{"compound": "tetragonal CdZnTe2 (cadmium zinc telluride)", "space_group": "#122", "method": "DFT (r2SCAN)", "unit cell volume [Å³]": 507.4, "number of formula units Z": 4}
{"compound": "hexagonal MnFe3 intermetallic", "space_group": "#187", "method": "DFT (PBEsol)", "conventional cell volume [Å³]": 39.65, "number of atoms in the cell": 4, "volume per atom [Å³]": 9.912}
{"compound": "orthorhombic Cd2MgZnTe4 (cadmium magnesium zinc telluride)", "space_group": "#17", "method": "MACE-MPA-0 (machine-learned potential)", "unit-cell volume (16 atoms) [Å³]": 550.2, "volume per atom [Å³]": 34.39}
{"compound": "tetragonal MgHg2Be2Se5 (magnesium mercury beryllium selenide)", "space_group": "#119", "method": "PET-OMat-S (machine-learned potential)", "cell volume [Å³]": 481.0, "number of formula units Z": 2}
{"compound": "2H graphite (C)", "method": "rVV10", "unit-cell volume [Å³]": 35.59, "number of atoms in the cell": 4, "volume per atom [Å³]": 8.898}
{"compound": "orthorhombic Ca3MgO4 (calcium magnesium oxide)", "space_group": "#47", "method": "DFT (PBEsol)", "unit cell volume [Å³]": 100.5, "number of atoms in the cell": 8}
{"compound": "orthorhombic SrCaHgP2 (strontium calcium mercury phosphide)", "space_group": "#36", "method": "MACE-MPA-0 (machine-learned potential)", "volume of the conventional unit cell (20 atoms) [Å³]": 506.0}
{"compound": "L11 PtAg", "method": "revPBE", "conventional cell volume (hexagonal axes) [Å³]": 100.9, "number of atoms in the cell": 6}
{"compound": "NbH", "space_group": "Fm-3m", "method": "DFT (PBE)", "volume of the unit cell (Z = 4) [Å³]": 80.72}
{"compound": "tetragonal Co2PtNiAl2 intermetallic", "space_group": "#99", "method": "vdW-DF2", "volume of the conventional unit cell [Å³]": 79.41, "number of formula units Z": 1}
{"compound": "NaBaHg2F5", "space_group": "I4/mcm", "method": "r2SCAN+rVV10", "unit cell volume [Å³]": 560.5, "number of formula units Z": 4}
{"compound": "triclinic C7H8O2Te", "space_group": "#2", "method": "HSE06+D3", "unit-cell volume (Z = 2) [Å³]": 396.8}
{"compound": "tetragonal Al5PBi2Sb2", "space_group": "#119", "method": "MACE-MPA-0 (machine-learned potential)", "unit cell volume [Å³]": 579.3, "number of atoms in the cell": 20}
{"compound": "alpha-CuInSe2", "method": "SevenNet-l3i5 (machine-learned potential)", "conventional cell volume [Å³]": 406.3, "number of atoms in the cell": 16}
{"compound": "hexagonal InCu intermetallic", "space_group": "#194", "method": "r2SCAN+rVV10", "conventional cell volume [Å³]": 73.27, "number of atoms in the cell": 4}
{"compound": "tetragonal Rb2AgCuI4 (rubidium silver copper iodide)", "space_group": "#121", "method": "DFT (r2SCAN)", "cell volume V (Z = 2) [Å³]": 573.9}